Calculated properties

crystal, space group, method, result
rhombohedral Sr7Hf(BO3)6, R-3, DFT-r2SCAN, isochoric molar heat capacity at 50 K 122 J/(mol K); isochoric molar heat capacity at 100 K 285 J/(mol K); isochoric molar heat capacity at 200 K 454 J/(mol K); isochoric molar heat capacity at 298 K 547 J/(mol K); isochoric molar heat capacity at 600 K 691 J/(mol K); isochoric molar heat capacity at 1000 K 752 J/(mol K)
SrPd2Al10, Cmcm, DFT-r2SCAN, hull distance 31 meV per atom; crystal binding energy relative to isolated atoms 3.92 eV/atom; density of states at the Fermi energy 0.36 per eV per atom; Sommerfeld constant without mass enhancement 11.2 mJ/(mol K²); crystal density 4.27 g/cm³